First-principles data

At the rVV10 level, ZrClBr2 (Ama2) shows a volume per atom of 29.3 A^3/atom.
At the r²SCAN+rVV10 level, Mg2In2SeS4 (P-3m1) shows a volume per atom of 22.9 A^3/atom.